First-principles data

SrZrO3 (R-3c) by HSE06 -> density 5.423 g/cm³, mean distance to the nearest neighbour 2.179 Å, lattice constant a 5.826 Å, lattice constant c 14.18 Å, mean distance from the Zr site to its 6 nearest neighbours 2.091 Å [experiment: SrZrO3 (Pnma): density = 5.48 g/cm³]
Mg3IrPd2Ga3 (P-62m) by r²SCAN -> computed band gap 0.00 eV